{"compound": "Au5Pd5Y2", "space_group": "C2/m, monoclinic", "method": "r2SCAN meta-GGA", "E_hull [meV atom⁻¹]": 30, "cohesive energy E_c [eV atom⁻¹]": 4.43, "Fermi-level density of states [per eV per atom]": 0.28, "γ_bare [mJ/(mol K²)]": 7.8, "density [g cm⁻³]": 13.32, "formation energy E_f calculated with spin–orbit coupling (SOC) [eV atom⁻¹]": -0.614}
{"compound": "PtCoHf2", "space_group": "P21/m, monoclinic", "method": "PBEsol+DMFT", "Sommerfeld coefficient γ [mJ/(mol K²)]": 7.316}
{"compound": "WTaSe4", "space_group": "P-6m2, hexagonal", "method": "r2SCAN+rVV10", "E_hull [meV atom⁻¹]": 19, "cohesive energy E_c [eV atom⁻¹]": 5.35, "Fermi-level density of states [per eV per atom]": 0.26, "γ_bare [mJ/(mol K²)]": 3.72, "density [g cm⁻³]": 8.76, "formation energy E_f calculated with spin–orbit coupling (SOC) [eV atom⁻¹]": -0.744, "expt.": "W0.50Ta0.50Se2 (alloy, CdCl2 type, R-3m): density = 8.999 g/cm³ (powder, X-ray density)"}
{"compound": "Ga2CoTi", "space_group": "Cmcm, orthorhombic", "method": "r2SCAN meta-GGA", "E_hull [meV atom⁻¹]": 80, "cohesive energy E_c [eV atom⁻¹]": 4.15, "Fermi-level density of states [per eV per atom]": 0.48, "γ_bare [mJ/(mol K²)]": 4.52, "density [g cm⁻³]": 7.33}
{"compound": "SbP5", "space_group": "Cm, monoclinic", "method": "r2SCAN+rVV10", "heat capacity at constant volume (50 K) [J/(mol K)]": 33.6, "heat capacity at constant volume (100 K) [J/(mol K)]": 67.2, "heat capacity at constant volume (200 K) [J/(mol K)]": 111.6, "heat capacity at constant volume (298 K) [J/(mol K)]": 129.6, "heat capacity at constant volume (600 K) [J/(mol K)]": 144.0, "heat capacity at constant volume (1000 K) [J/(mol K)]": 147.6}
{"compound": "Ni5Ag", "space_group": "Pmmm, orthorhombic", "system": "same cell size and shape as AgCu5", "method": "PBEsol+DMFT", "Sommerfeld coefficient γ [mJ/(mol K²)]": 161.40}
{"compound": "BiNi2Y5", "space_group": "I4/mcm, tetragonal", "method": "r2SCAN meta-GGA", "phonon contribution to the entropy (T = 50 K) [J/(mol K)]": 56.0, "phonon contribution to the entropy (T = 100 K) [J/(mol K)]": 147.2, "phonon contribution to the entropy (T = 200 K) [J/(mol K)]": 269.6, "phonon contribution to the entropy (T = 298 K) [J/(mol K)]": 346.4, "phonon contribution to the entropy (T = 600 K) [J/(mol K)]": 484.0, "phonon contribution to the entropy (T = 1000 K) [J/(mol K)]": 585.6}
{"compound": "Cu2AgSe2", "space_group": "C2/c, monoclinic", "method": "r2SCAN meta-GGA", "E_hull [meV atom⁻¹]": 92, "cohesive energy E_c [eV atom⁻¹]": 3.23, "Fermi-level density of states [per eV per atom]": 0.32, "γ_bare [mJ/(mol K²)]": 3.75, "density [g cm⁻³]": 6.69}